MgTiN2 (Fd-3m, no. 227) | r2SCAN | theoretical density 4.27 g/cm³ | energy relative to competing phases -119 meV atom⁻¹ | atomization energy per atom 5.56 eV/atom
SrCuMg2F8 (Cmmm, no. 65) | r2SCAN | theoretical density 3.747 g/cm³ | average nearest-neighbour interatomic distance 2.018 Å | unit cell dimension a 6.744 Å | lattice parameter b 7.169 Å | c-axis lattice parameter 6.449 Å | average Mg-site bond length (6 nearest neighbors) 2.024 Å
ZrZnBi2 (I4/mmm, no. 139) | r²SCAN+rVV10 | theoretical density 9.43 g/cm³ | energy relative to competing phases 123 meV atom⁻¹ | atomization energy per atom 3.38 eV/atom | D(EF) 0.43 per eV per atom
amorphous (SiO2)0.953(La2O3)0.047 | r²SCAN+rVV10 (remark: a learned potential made the glass) | density (d) 2.672 g/cm³ | Young's modulus E 69.020 GPa | mean cation coordination number 4.153 | bond length (mean) 1.725 Å | formation energy per atom -3.024 eV/atom
Ti2Mn3Fe (P6_3/mmc, no. 194) | r2SCAN | theoretical density 6.65 g/cm³ | atomization energy per atom 4.05 eV/atom | D(EF) 0.70 per eV per atom
In16N15 (I-43m, no. 217), no spin | r2SCAN | theoretical density 6.82 g/cm³ | atomization energy per atom 3.59 eV/atom | D(EF) 0.116 per eV per atom
K3NbSe4 (I-43m, no. 217) | PBEsol | theoretical density 3.491 g/cm³ | average nearest-neighbour interatomic distance 2.723 Å | unit cell dimension a 7.940 Å | average K-site bond length (4 nearest neighbors) 3.244 Å
amorphous (TiO2)0.645(SiO2)0.215(La2O3)0.075(HfO2)0.065 | r²SCAN+rVV10 (remark: a learned potential made the glass) | mass per unit volume 4.42 g/cm³
ZrAuGa (F-43m, no. 216) | r2SCAN | theoretical density 9.67 g/cm³ | energy relative to competing phases 31 meV atom⁻¹ | atomization energy per atom 4.63 eV/atom
niobium pentoxide (Pmmn, no. 59) | r²SCAN+rVV10 | theoretical density 4.53 g/cm³ | energy relative to competing phases 30 meV atom⁻¹ | atomization energy per atom 6.87 eV/atom [expt.: Nb2O5 (phase not stated): density = 4.55 g/cm³, cohesive energy = 6.79 eV per atom]
aluminum phosphate (P2_1/c, no. 14) | r2SCAN | theoretical density 2.39 g/cm³ | energy relative to competing phases 27 meV atom⁻¹ | atomization energy per atom 5.89 eV/atom [expt.: AlPO4 (phase not stated): density = 2.6 g/cm³ (298 K)]
VCo4Zn3 (P4/mmm, no. 123) | r2SCAN | theoretical density 8.55 g/cm³ | energy relative to competing phases 69 meV atom⁻¹ | atomization energy per atom 3.54 eV/atom | D(EF) 0.37 per eV per atom
YNiNbO5 (P1, no. 1) | r²SCAN+U | theoretical density 5.68 g/cm³ | energy relative to competing phases 55 meV atom⁻¹
BaSr4Ca3 (P4/mmm, no. 123) | r2SCAN | theoretical density 2.44 g/cm³
graphite (carbon) (P6_3/mmc, no. 194), started as P63/mmc | r²SCAN+rVV10 | theoretical density 2.287 g/cm³ | average nearest-neighbour interatomic distance 1.419 Å | unit cell dimension a 2.457 Å | c-axis lattice parameter 6.672 Å | minimum pair distance r_min around C sites 1.419 Å [expt.: density = 3.51 g/cm³ (hexagonal diamond, theoretical density), a = 2.46, c = 6.73 Å (graphite)]
Ta2Se (P4/nmm, no. 129) | r2SCAN | theoretical density 12.50 g/cm³ | energy relative to competing phases 6 meV atom⁻¹ | atomization energy per atom 6.67 eV/atom | D(EF) 0.68 per eV per atom
Ba2Zr3S8 (C2/m) | r²SCAN+rVV10 | theoretical density 3.76 g/cm³ | energy relative to competing phases 52 meV atom⁻¹ | atomization energy per atom 5.64 eV/atom
Ti3VO8 (C222, no. 21) | r²SCAN+U+rVV10 | theoretical density 3.93 g/cm³ | energy relative to competing phases 120 meV atom⁻¹
Mo4B2SnGe (P-6m2, no. 187) | r2SCAN | theoretical density 8.677 g/cm³ | average nearest-neighbour interatomic distance 2.326 Å | unit cell dimension a 3.217 Å | c-axis lattice parameter 12.74 Å | average Mo-site bond length (3 nearest neighbors) 2.189 Å
Ge2Si5H2 (Cm) | r²SCAN+D4 | theoretical density 2.57 g/cm³ | energy relative to competing phases 37 meV atom⁻¹
amorphous In2O3–ZnO–Ga2O3 (69.3 mol% In2O3, 24.6 mol% ZnO, 6.1 mol% Ga2O3) | r²SCAN+rVV10 (remark: a learned potential made the glass) | density (d) 6.660 g/cm³ | Young's modulus E 106.104 GPa | mean cation coordination number 5.382 | bond length (mean) 2.130 Å | formation energy per atom -1.767 eV/atom
CrSn2O6 (P4_2/mnm, no. 136) | r²SCAN+U+rVV10 | theoretical density 6.39 g/cm³ | energy relative to competing phases 59 meV atom⁻¹
KC12(PF6) (P-1) | r²SCAN+rVV10 | theoretical density 2.22 g/cm³ | energy relative to competing phases 46 meV atom⁻¹ | atomization energy per atom 6.30 eV/atom | D(EF) 0.00 per eV per atom
Ba3Bi2O8 (R-3m) | r2SCAN | theoretical density 6.59 g/cm³ | energy relative to competing phases 99 meV atom⁻¹ | atomization energy per atom 4.49 eV/atom
GeSb4Se4 (P-3m1, no. 164) | r²SCAN+D4 | theoretical density 5.79 g/cm³ | D(EF) 0.008 per eV per atom
TaWRu4In2 (R-3m), 1 + 1 superlattice | r2SCAN | theoretical density 13.23 g/cm³ | average nearest-neighbour interatomic distance 2.719 Å | unit cell dimension a 4.456 Å | c-axis lattice parameter 21.87 Å | mean interatomic distance between tantalum and its 8 nearest neighbouring atoms 2.740 Å | mean interatomic distance between tungsten and its 8 nearest neighbouring atoms 2.720 Å
VO2F·H2O (Pc) | r²SCAN+D4 | theoretical density 2.97 g/cm³
Ca5Bi3O (I4/mcm, no. 140) | HSE06 | theoretical density 5.43 g/cm³ | energy relative to competing phases 15 meV atom⁻¹
amorphous Si0.86Zr0.14O0.511N0.992 | r²SCAN+rVV10 (remark: a learned potential made the glass) | density (d) 3.320 g/cm³ | Young's modulus E 186.358 GPa | mean cation coordination number 4.273 | bond length (mean) 1.799 Å | formation energy per atom -1.726 eV/atom
CoGa2IrO8 (Cmmm, no. 65) | r²SCAN+U | theoretical density 7.27 g/cm³
zircon-type TmAsO4 | r2SCAN | theoretical density 6.77 g/cm³ | energy relative to competing phases -278 meV atom⁻¹
Al2TiS4 (P-3m1) | r²SCAN+rVV10 | theoretical density 2.71 g/cm³ | energy relative to competing phases 79 meV atom⁻¹ | atomization energy per atom 4.84 eV/atom | D(EF) 0.06 per eV per atom